DFT results

V_N⁰ in Li25Zr12CN23 (space group Cm, monoclinic) was studied in r2SCAN, where its net magnetic moment of the vacancy supercell relative to the pristine supercell equals 0.00 μB.
Within r2SCAN, v_Ni⁰ in NiPd2Si3 (space group Pnma, orthorhombic) is found to have a net magnetic moment of the vacancy supercell relative to the pristine supercell of 0.00 μB.
Within r2SCAN, v_O⁰ in ZrSnO4 (space group P2/c, monoclinic) is found to have a net magnetic moment of the vacancy supercell relative to the pristine supercell of 0.00 μB.
A neutral Se vacancy in GaSiSe3 (space group P-31m) was studied in r2SCAN+rVV10, where its net magnetic moment of the vacancy supercell relative to the pristine supercell equals 0.00 μB.
Within r2SCAN, v_Mg⁰ in Mg3Rh2Al (space group Fd-3m, cubic) is found to have a net magnetic moment of the vacancy supercell relative to the pristine supercell of 0.00 μB.